First-principles data

When LaPtGa₆ in P4/mmm, No. 123 is calculated with r2SCAN, the electron phonon coupling lambda is 0.44, the three lowest branches share of lambda is 25 %, the superconducting temperature is 0.42 K, the superconducting temperature anisotropic is 0.46 K, the superconducting temperature by McMillan's formula is 0.51 K and the superconducting temperature by Allen and Dynes formula is 0.52 K.

We ran r2SCAN+U on NiVO3 in P-1 and found that its elastic constant (C45) is -0.1 GPa, its elastic constant (C46) is 2.6 GPa and its elastic constant (C56) is -0.7 GPa.

We ran r2SCAN with HSE06 band edges on the N self-interstitial (Nᵢ) in LiBeN in P2₁/c, No. 14 (in the growth limit that most favours this defect) and found that its formation energy with Fermi level at valence band top (charge +3) is 3.41 eV, its formation energy with Fermi level at valence band top (charge +2) is 2.44 eV, its formation energy with Fermi level at valence band top (charge +1) is 2.60 eV, its formation energy with Fermi level at valence band top (charge 0) is 3.69 eV, its formation energy with Fermi level at valence band top (charge -1) is 5.69 eV and its formation energy with Fermi level at valence band top (charge -2) is 9.49 eV.

We ran r2SCAN on LiAgF₂ in C2/m, No. 12 and found that its energy above hull is 22 meV/atom, its cohesive energy is 3.69 eV/atom and its density is 5.61 g/cm³.

When Y₂IrCu₃Ga₄ in P-4m2, No. 115 is calculated with r2SCAN, the reflectance (450 nm) is 48 %, the reflectance (550 nm) is 57 %, the reflectance (633 nm) is 62 % and the reflectance (650 nm) is 64 %.

When Ba2InPuO6 in I4/m is calculated with r2SCAN+U, the field gradient Vzz (Ba) is -5.67 ×10²¹ V/m², the field gradient's asymmetry (Ba) is 0.00, the quadrupole coupling size (Ba) is 32.3 MHz, the highest NQR line (Ba) is 16.2 MHz, the field gradient Vzz (In) is 0.56 ×10²¹ V/m² and the field gradient's asymmetry (In) is 0.00.

When Hf₃Pd₂Al₄ in C2/m, No. 12 is calculated with r2SCAN, the elastic constant (C11) is 247 GPa, the elastic constant (C12) is 85.1 GPa, the elastic constant (C13) is 87.2 GPa, the elastic constant (C22) is 252 GPa, the elastic constant (C23) is 96.2 GPa and the elastic constant (C33) is 218 GPa.

We ran r2SCAN shifted to the HSE06 gap on LaGaIrO₆ in P-31c, No. 163 and found that its calculated onset above band gap is 0.24 eV, its onset of direct absorption at 10 per μm is 2.20 eV, its direct absorption at 589 nm is 3.9 per μm and its efficiency of an ideal solar cell 0.5 μm thick by direct absorption is 19.0 %.

We ran r2SCAN+U and HSE06 on CaFeF₆ in P-1, No. 2 and found that its highest polar longitudinal frequency is 721 cm-1.

When the (100) surface of C8H10K2N2Zn in C2/c (ending in half a plane of K over H) is calculated with r2SCAN+rVV10, the surface energy is 0.23 J/m2.

When YCl₄ in C2/m, No. 12 is calculated with r2SCAN+rVV10, the elastic constant (C46) is 1.3 GPa.

We ran dielectric-dependent PBE0 on amorphous Si3N4 on GaSb (remark: a learned potential made the glass; this method failed its lab check) and found that its calculated insulator gap is 4.655 eV.

When a (010)-oriented surface of SbO(SO₄) in P-1, No. 2 (O termination above S and O, from the bulk band edges) is calculated with HSE06, the surface electron affinity is 5.50 eV.

We ran r2SCAN on the (100) surface of KH2PO4 in Fdd2 (ending in O over HO) and found that its surface energy is 0.43 J/m2.

We ran HSE06+BSE on yttrium oxyselenide (Y₂O₂Se) in P-3m1, No. 164 (+3.6% (0001) biaxial strain) and found that its refractive index at 589 nm with excitons is 2.342.

When a (11-20)-oriented surface of silver indium sulfide (AgInS₂) in R-3m, No. 166 (AgInS₂ termination above AgInS₂, from the bulk band edges) is calculated with HSE06, the surface ionization energy is 6.03 eV.

We ran PBEsol on SrCa₂Zn₂ in Cmmm, No. 65 and found that its lowest optical phonon at the zone centre (negative if imaginary) is 70.30 cm⁻¹.

We ran r2SCAN+rVV10 on LiP₃ in P2₁/m, No. 11 and found that its density is 2.06 g/cm³, its energy above competing phases is 93 meV/atom and its cohesive energy is 3.33 eV/atom.

We ran HSE06 + SOC on conduction electrons in strontium borophosphate (SrBPO₅) in P3₁21, No. 152 and found that its Seebeck coefficient at 600 K (doping 1e+18 per cm³) is -491 μV/K, its Seebeck coefficient at 600 K (doping 1e+19 per cm³) is -295 μV/K and its Seebeck coefficient at 600 K (doping 1e+20 per cm³) is -122 μV/K.

We ran r2SCAN+rVV10 on Fr₂Tl₃Br₅ in C2/m, No. 12 and found that its calculated least direct gap is 3.06 eV, its calculated band gap with spin-orbit coupling is 2.86 eV and its calculated least direct gap with spin-orbit coupling is 2.88 eV.

We ran r2SCAN with HSE06 band edges on the O self-interstitial (Oᵢ) in strontium aluminate (SrAl₂O₄) in P6₃, No. 173 (in the growth limit that most favours this defect) (remark: further charges may be stable) and found that its formation energy with Fermi level in mid gap is 1.90 eV.

We ran r2SCAN+rVV10 with HSE06 band edges on Nd on Ag's site in Ag2BeSnSe4 in I-4 (site 2c at 0 0.5 0.25, in the growth that favours it most) (remark: further charges may be stable) and found that its formation energy with Fermi level at valence band top (charge +2) is 0.98 eV, its formation energy with Fermi level at valence band top (charge +1) is 2.01 eV and its formation energy with Fermi level at valence band top (charge 0) is 3.06 eV.

We ran r2SCAN+rVV10 on BaAg₂SbCl₈ in P-1, No. 2 and found that its states at Fermi level with spin-orbit coupling is 0.28 per eV per atom.

When HfRu₂Sb in P4/mmm, No. 123 is calculated with r2SCAN, the density of states within about 0.2 eV of the Fermi level is 0.370 states/eV per atom, the mean Fermi velocity is 4.452 10⁵ m/s, the Drude plasma energy (mean over directions) is 3.722 eV, the Drude plasma energy (in the basal plane) is 2.684 eV, the Drude plasma energy (along c) is 5.210 eV and the resistivity times mean free path, ρλ (mean over directions) is 20.67 10⁻¹⁶ Ω m².

When LiCuF₄ in P2₁/c, No. 14 is calculated with r2SCAN, the vibrational free energy (50 K) is 56 meV/atom, the vibrational free energy (100 K) is 54 meV/atom, the vibrational free energy (200 K) is 43 meV/atom, the vibrational free energy (298 K) is 23 meV/atom, the vibrational free energy (600 K) is -76 meV/atom and the vibrational free energy (1000 K) is -263 meV/atom.

We ran r2SCAN on Zr₇In₃N₂ in Cmmm, No. 65 and found that its reflectance (450 nm) is 56 %, its reflectance (550 nm) is 52 %, its reflectance (633 nm) is 50 % and its reflectance (650 nm) is 50 %.

When Y₃Ag₄Ga₂ in C2/m, No. 12 is calculated with r2SCAN, the field gradient Vzz (Ga) is 9.97 ×10²¹ V/m², the field gradient's asymmetry (Ga) is 0.10, the quadrupole coupling size (Ga) is 41.2 MHz and the highest NQR line (Ga) is 20.6 MHz.

We ran r2SCAN+U on Cs₂KMn₃F₁₂ in C2/c, No. 15 and found that its mean Bader basin volume (Cs) is 36.7 Å³, its mean Bader basin volume (K) is 18.5 Å³, its mean Bader basin volume (Mn) is 7.7 Å³ and its mean Bader basin volume (F) is 15.3 Å³.

We ran r2SCAN on Ti₂Co in Cmcm, No. 63 and found that its states at the Fermi level is 0.85 per eV per atom.

We ran r2SCAN+U on CoFeO(PO₄) in Pnma, No. 62 and found that its net moment is 0.00 μB/atom.

When β-lithium beryllium silicate is calculated with r2SCAN, the rms displacement along one axis at 298 K (Li) is 0.098 Å, the rms displacement along one axis at 298 K (Be) is 0.072 Å, the rms displacement along one axis at 298 K (Si) is 0.059 Å and the rms displacement along one axis at 298 K (O) is 0.072 Å.

When RhAgF₆ in R-3, No. 148 is calculated with TM, the density of states within about 0.2 eV of the Fermi level is 0.537 states/eV per atom, the spin polarisation near the Fermi level is -92.20 % and the largest spin moment on one atom is 0.798 μB.